Computed values

Ir2Rh3Ca2B4 (space group Fmmm) / r2SCAN / plasma frequency ω_p 3.40 eV / root mean square (RMS) electron velocity on the Fermi surface 4.29 ×10⁵ m/s / product of resistivity and mean free path 20.6 ×10⁻¹⁶ Ω m² / lowest free-carrier plasma energy 2.95 eV / maximum plasma frequency 3.87 eV / ρ_0λ along the best axis 16.6 ×10⁻¹⁶ Ω m²
Cu4BaAs2 (space group R-3m) / r2SCAN / plasma frequency ω_p 2.88 eV / root mean square (RMS) electron velocity on the Fermi surface 5.27 ×10⁵ m/s / product of resistivity and mean free path 33.4 ×10⁻¹⁶ Ω m² / lowest free-carrier plasma energy 2.63 eV / maximum plasma frequency 2.99 eV / ρ_0λ along the best axis 30.0 ×10⁻¹⁶ Ω m²
InTaI6 (space group C2/m) / r2SCAN+rVV10 / plasma frequency ω_p 0.50 eV / root mean square (RMS) electron velocity on the Fermi surface 3.39 ×10⁵ m/s / product of resistivity and mean free path 782 ×10⁻¹⁶ Ω m² / lowest free-carrier plasma energy 0.10 eV / maximum plasma frequency 0.82 eV / ρ_0λ along the best axis 298 ×10⁻¹⁶ Ω m²
Y5CoZn4 (space group P4/mmm) / r2SCAN / plasma frequency ω_p 3.23 eV / root mean square (RMS) electron velocity on the Fermi surface 3.47 ×10⁵ m/s / product of resistivity and mean free path 17.4 ×10⁻¹⁶ Ω m² / lowest free-carrier plasma energy 2.06 eV / maximum plasma frequency 3.68 eV / ρ_0λ along the best axis 13.9 ×10⁻¹⁶ Ω m²
La2AsTe (space group P4/mmm) / r2SCAN+rVV10 / plasma frequency ω_p 3.93 eV / root mean square (RMS) electron velocity on the Fermi surface 7.01 ×10⁵ m/s / product of resistivity and mean free path 22.7 ×10⁻¹⁶ Ω m² / lowest free-carrier plasma energy 3.92 eV / maximum plasma frequency 3.97 eV / ρ_0λ along the best axis 22.6 ×10⁻¹⁶ Ω m²
iota-phase Ce7O12 / r2SCAN+U / plasma frequency ω_p 0.22 eV / root mean square (RMS) electron velocity on the Fermi surface 0.12 ×10⁵ m/s / product of resistivity and mean free path 139 ×10⁻¹⁶ Ω m² / lowest free-carrier plasma energy 0.19 eV / maximum plasma frequency 0.26 eV / ρ_0λ along the best axis 104 ×10⁻¹⁶ Ω m²
SnHfPt2 (space group Cmcm) / r2SCAN / plasma frequency ω_p 4.23 eV / root mean square (RMS) electron velocity on the Fermi surface 5.59 ×10⁵ m/s / product of resistivity and mean free path 16.3 ×10⁻¹⁶ Ω m² / lowest free-carrier plasma energy 3.51 eV / maximum plasma frequency 5.33 eV / ρ_0λ along the best axis 10.5 ×10⁻¹⁶ Ω m²
Ni2CoTi3 (space group P-3m1) / r2SCAN / plasma frequency ω_p 3.01 eV / root mean square (RMS) electron velocity on the Fermi surface 2.14 ×10⁵ m/s / product of resistivity and mean free path 13.1 ×10⁻¹⁶ Ω m² / lowest free-carrier plasma energy 2.60 eV / maximum plasma frequency 3.19 eV / ρ_0λ along the best axis 11.8 ×10⁻¹⁶ Ω m²
ScPd7Sb2 (space group I4/mmm) / r2SCAN / plasma frequency ω_p 4.10 eV / root mean square (RMS) electron velocity on the Fermi surface 6.52 ×10⁵ m/s / product of resistivity and mean free path 21.3 ×10⁻¹⁶ Ω m² / lowest free-carrier plasma energy 3.95 eV / maximum plasma frequency 4.38 eV / ρ_0λ along the best axis 19.9 ×10⁻¹⁶ Ω m²
Ga7Ca2Ge (space group P-4m2) / r2SCAN / plasma frequency ω_p 5.37 eV / root mean square (RMS) electron velocity on the Fermi surface 10.2 ×10⁵ m/s / product of resistivity and mean free path 18.9 ×10⁻¹⁶ Ω m² / lowest free-carrier plasma energy 2.12 eV / maximum plasma frequency 6.40 eV / ρ_0λ along the best axis 13.7 ×10⁻¹⁶ Ω m²
Ir3Sc3Ge2B (space group P-62m) / r2SCAN / plasma frequency ω_p 4.98 eV / root mean square (RMS) electron velocity on the Fermi surface 6.91 ×10⁵ m/s / product of resistivity and mean free path 14.6 ×10⁻¹⁶ Ω m² / lowest free-carrier plasma energy 1.73 eV / maximum plasma frequency 8.27 eV / ρ_0λ along the best axis 5.55 ×10⁻¹⁶ Ω m²
Mg11Pt4In9 (space group Cmmm) / r2SCAN / plasma frequency ω_p 5.18 eV / root mean square (RMS) electron velocity on the Fermi surface 8.29 ×10⁵ m/s / product of resistivity and mean free path 16.3 ×10⁻¹⁶ Ω m² / lowest free-carrier plasma energy 4.58 eV / maximum plasma frequency 6.14 eV / ρ_0λ along the best axis 12.6 ×10⁻¹⁶ Ω m²
Ti3Pd3Au2 (space group P4/mmm) / r2SCAN / plasma frequency ω_p 2.85 eV / root mean square (RMS) electron velocity on the Fermi surface 2.66 ×10⁵ m/s / product of resistivity and mean free path 17.4 ×10⁻¹⁶ Ω m² / lowest free-carrier plasma energy 1.71 eV / maximum plasma frequency 3.27 eV / ρ_0λ along the best axis 13.0 ×10⁻¹⁶ Ω m²
AuHf4C2 (space group Cmcm) / r2SCAN / plasma frequency ω_p 3.31 eV / root mean square (RMS) electron velocity on the Fermi surface 4.25 ×10⁵ m/s / product of resistivity and mean free path 20.4 ×10⁻¹⁶ Ω m² / lowest free-carrier plasma energy 2.29 eV / maximum plasma frequency 4.56 eV / ρ_0λ along the best axis 11.3 ×10⁻¹⁶ Ω m²
NiPS (space group P2_13) / r2SCAN / plasma frequency ω_p 2.91 eV / root mean square (RMS) electron velocity on the Fermi surface 2.96 ×10⁵ m/s / product of resistivity and mean free path 19.3 ×10⁻¹⁶ Ω m² / transport spin polarization P_t 19 %
ZnHfSi (space group Pnma) / r2SCAN / plasma frequency ω_p 2.61 eV / root mean square (RMS) electron velocity on the Fermi surface 5.23 ×10⁵ m/s / product of resistivity and mean free path 42.2 ×10⁻¹⁶ Ω m² / lowest free-carrier plasma energy 2.51 eV / maximum plasma frequency 2.69 eV / ρ_0λ along the best axis 39.3 ×10⁻¹⁶ Ω m²